| Compound | Space group | Functional | Result |
|---|---|---|---|
| Cu2Al5 | I4/mmm | r2SCAN | unit cell volume (Z = 2) 202.1 Å³ |
| RuPdO2 | R-3m | vdW-DF3-opt1 | unit cell volume (hexagonal axes) 135.6 Å³; number of atoms in the cell 12 |
| zinc-blende BePo | F-43m | HSE06 | unit cell volume (Z = 4) 199.0 Å³ |
| NaBTiO₄ | I4̄ | PBEsol | volume of the conventional unit cell (14 atoms) 177.8 Å³; volume per atom 12.70 Å³ |